Formula, Symmetry, Theory, Result
CaAs3, "P-1, triclinic", r²SCAN, Ca 3d projected DOS at the Fermi level (states/eV per Ca atom) 0.005; As 4s projected DOS at the Fermi level (states/eV per As atom) 0.001; As 4p projected DOS at the Fermi level (states/eV per As atom) 0.021
Sc2ZnIn, "P4/mmm, tetragonal", r²SCAN, Sc 3d projected DOS at the Fermi level (states/eV per Sc atom) 1.31; Zn 3d projected DOS at the Fermi level (states/eV per Zn atom) 0.018; In 5s projected DOS at the Fermi level (states/eV per In atom) 0.010; In 5p projected DOS at the Fermi level (states/eV per In atom) 0.17
La2ZnAl3, "Fmmm, orthorhombic", r²SCAN, La 5d projected DOS at the Fermi level (states/eV per La atom) 1.14; La 4f projected DOS at the Fermi level (states/eV per La atom) 0.068; Zn 3d projected DOS at the Fermi level (states/eV per Zn atom) 0.014; Al 3p projected DOS at the Fermi level (states/eV per Al atom) 0.33
YCoBC, "P4/nmm, tetragonal", r²SCAN, Y 4d projected DOS at the Fermi level (states/eV per Y atom) 0.19; Co 3d projected DOS at the Fermi level (states/eV per Co atom) 1.47; B 2p projected DOS at the Fermi level (states/eV per B atom) 0.14; C 2p projected DOS at the Fermi level (states/eV per C atom) 0.21
CaAgSn2, "I4/mmm, tetragonal", r²SCAN, Ca 3d projected DOS at the Fermi level (states/eV per Ca atom) 0.22; Ag 4d projected DOS at the Fermi level (states/eV per Ag atom) 0.029; Sn 5s projected DOS at the Fermi level (states/eV per Sn atom) 0.050; Sn 5p projected DOS at the Fermi level (states/eV per Sn atom) 0.28
Zr3NbC2N2, "R-3m, rhombohedral", r²SCAN, Zr 4d projected DOS at the Fermi level (states/eV per Zr atom) 0.41; Nb 4d projected DOS at the Fermi level (states/eV per Nb atom) 0.53; C 2p projected DOS at the Fermi level (states/eV per C atom) 0.15; N 2p projected DOS at the Fermi level (states/eV per N atom) 0.12
UPS, "P4/nmm, tetragonal", r²SCAN, U 6d projected DOS at the Fermi level (states/eV per U atom) 0.11; U 5f projected DOS at the Fermi level (states/eV per U atom) 1.03; P 3p projected DOS at the Fermi level (states/eV per P atom) 0.14; S 3p projected DOS at the Fermi level (states/eV per S atom) 0.049
NbMn, Pm-3m, r²SCAN, Nb 4d projected DOS at the Fermi level (states/eV per Nb atom) 0.18; Mn 3d projected DOS at the Fermi level (states/eV per Mn atom) 0.30
Ta3Mo3N4, P4mm, r²SCAN, Ta 5d projected DOS at the Fermi level (states/eV per Ta atom) 0.29; Mo 4d projected DOS at the Fermi level (states/eV per Mo atom) 0.55; N 2p projected DOS at the Fermi level (states/eV per N atom) 0.078
Nb3PdCu, I4mm, r²SCAN, Nb 4d projected DOS at the Fermi level (states/eV per Nb atom) 0.75; Pd 4d projected DOS at the Fermi level (states/eV per Pd atom) 0.23; Cu 3d projected DOS at the Fermi level (states/eV per Cu atom) 0.12
Gd5Ir2, "C2/c, monoclinic", r²SCAN, Gd 5d projected DOS at the Fermi level (states/eV per Gd atom) 0.74; Gd 4f projected DOS at the Fermi level (states/eV per Gd atom) 0.024; Ir 5d projected DOS at the Fermi level (states/eV per Ir atom) 0.21
K6NbP4, "P6_3mc, hexagonal", r2SCAN+rVV10, Nb 4d projected DOS at the Fermi level (states/eV per Nb atom) 0.028; P 3p projected DOS at the Fermi level (states/eV per P atom) 2.31
Cu3Zn2Si, "P6_3/mmc, hexagonal", r²SCAN, Cu 3d projected DOS at the Fermi level (states/eV per Cu atom) 0.071; Zn 3d projected DOS at the Fermi level (states/eV per Zn atom) 0.008; Si 3p projected DOS at the Fermi level (states/eV per Si atom) 0.41
Mg3Zn, Cmcm, r²SCAN, Zn 3d projected DOS at the Fermi level (states/eV per Zn atom) 0.004
MgAgAs, "Pnma, orthorhombic", r²SCAN, Ag 4d projected DOS at the Fermi level (states/eV per Ag atom) 0.002; As 4s projected DOS at the Fermi level (states/eV per As atom) 0.001; As 4p projected DOS at the Fermi level (states/eV per As atom) 0.016
ZrNb2V9, "R-3m, rhombohedral", r²SCAN, Zr 4d projected DOS at the Fermi level (states/eV per Zr atom) 0.48; Nb 4d projected DOS at the Fermi level (states/eV per Nb atom) 0.86; V 3d projected DOS at the Fermi level (states/eV per V atom) 1.12
Ba2Pd6InGe, "C2/m, monoclinic", r²SCAN, Ba 5d projected DOS at the Fermi level (states/eV per Ba atom) 0.22; Pd 4d projected DOS at the Fermi level (states/eV per Pd atom) 0.19; In 5s projected DOS at the Fermi level (states/eV per In atom) 0.042; In 5p projected DOS at the Fermi level (states/eV per In atom) 0.48; Ge 4s projected DOS at the Fermi level (states/eV per Ge atom) 0.033; Ge 4p projected DOS at the Fermi level (states/eV per Ge atom) 0.67
Au2InGeTe4, I-4, r2SCAN+rVV10, Te 5p projected DOS at the Fermi level (states/eV per Te atom) 0.58
Sc4As3Se, "Cmmm, orthorhombic", r²SCAN, Sc 3d projected DOS at the Fermi level (states/eV per Sc atom) 0.40; As 4s projected DOS at the Fermi level (states/eV per As atom) 0.002; As 4p projected DOS at the Fermi level (states/eV per As atom) 0.056; Se 4p projected DOS at the Fermi level (states/eV per Se atom) 0.046
Rh2PtZn, "I-4m2, tetragonal", r²SCAN, Rh 4d projected DOS at the Fermi level (states/eV per Rh atom) 1.16; Pt 5d projected DOS at the Fermi level (states/eV per Pt atom) 0.59; Zn 3d projected DOS at the Fermi level (states/eV per Zn atom) 0.011
FeNi4Cu, "Pmmm, orthorhombic", r²SCAN, Fe 3d projected DOS at the Fermi level (states/eV per Fe atom) 0.55; Ni 3d projected DOS at the Fermi level (states/eV per Ni atom) 1.36; Cu 3d projected DOS at the Fermi level (states/eV per Cu atom) 0.30
YPd2Ge2, I4/mmm, r²SCAN, Y 4d projected DOS at the Fermi level (states/eV per Y atom) 0.70; Pd 4d projected DOS at the Fermi level (states/eV per Pd atom) 0.35; Ge 4s projected DOS at the Fermi level (states/eV per Ge atom) 0.046; Ge 4p projected DOS at the Fermi level (states/eV per Ge atom) 0.35
Ni2InP, "Pmmn, orthorhombic", r²SCAN, Ni 3d projected DOS at the Fermi level (states/eV per Ni atom) 0.42; In 5s projected DOS at the Fermi level (states/eV per In atom) 0.079; In 5p projected DOS at the Fermi level (states/eV per In atom) 0.18; P 3p projected DOS at the Fermi level (states/eV per P atom) 0.34
Ca2Ir4Ga3Al, "P-4m2, tetragonal", r²SCAN, Ca 3d projected DOS at the Fermi level (states/eV per Ca atom) 0.14; Ir 5d projected DOS at the Fermi level (states/eV per Ir atom) 0.35; Ga 4s projected DOS at the Fermi level (states/eV per Ga atom) 0.050; Ga 4p projected DOS at the Fermi level (states/eV per Ga atom) 0.26; Al 3p projected DOS at the Fermi level (states/eV per Al atom) 0.23
RhSe2, Pnnm, r²SCAN, Rh 4d projected DOS at the Fermi level (states/eV per Rh atom) 0.98; Se 4p projected DOS at the Fermi level (states/eV per Se atom) 0.56
La3Au2Ga3, Cmcm, r²SCAN, La 5d projected DOS at the Fermi level (states/eV per La atom) 0.86; La 4f projected DOS at the Fermi level (states/eV per La atom) 0.13; Au 5d projected DOS at the Fermi level (states/eV per Au atom) 0.11; Ga 4s projected DOS at the Fermi level (states/eV per Ga atom) 0.020; Ga 4p projected DOS at the Fermi level (states/eV per Ga atom) 0.77
SnBiAsS, "Pmm2, orthorhombic", r2SCAN+rVV10, S 3p projected DOS at the Fermi level (states/eV per S atom) 0.023
CeCo9Ge4, I4/mcm, r²SCAN, Ce 5d projected DOS at the Fermi level (states/eV per Ce atom) 0.39; Ce 4f projected DOS at the Fermi level (states/eV per Ce atom) 1.76; Co 3d projected DOS at the Fermi level (states/eV per Co atom) 0.62; Ge 4s projected DOS at the Fermi level (states/eV per Ge atom) 0.032; Ge 4p projected DOS at the Fermi level (states/eV per Ge atom) 0.27
Ta5Ru6Cu, "Immm, orthorhombic", r²SCAN, Ta 5d projected DOS at the Fermi level (states/eV per Ta atom) 0.48; Ru 4d projected DOS at the Fermi level (states/eV per Ru atom) 0.63; Cu 3d projected DOS at the Fermi level (states/eV per Cu atom) 0.051
TaNiAu2, "P4mm, tetragonal", r²SCAN, Ta 5d projected DOS at the Fermi level (states/eV per Ta atom) 0.98; Ni 3d projected DOS at the Fermi level (states/eV per Ni atom) 0.68; Au 5d projected DOS at the Fermi level (states/eV per Au atom) 0.12
Ba2Pd4CuSn3, "P-4m2, tetragonal", r²SCAN, Ba 5d projected DOS at the Fermi level (states/eV per Ba atom) 0.51; Pd 4d projected DOS at the Fermi level (states/eV per Pd atom) 0.26; Cu 3d projected DOS at the Fermi level (states/eV per Cu atom) 0.12; Sn 5s projected DOS at the Fermi level (states/eV per Sn atom) 0.043; Sn 5p projected DOS at the Fermi level (states/eV per Sn atom) 0.75
FeNi, "Pmmn, orthorhombic", r²SCAN, Fe 3d projected DOS at the Fermi level (states/eV per Fe atom) 0.53; Ni 3d projected DOS at the Fermi level (states/eV per Ni atom) 0.64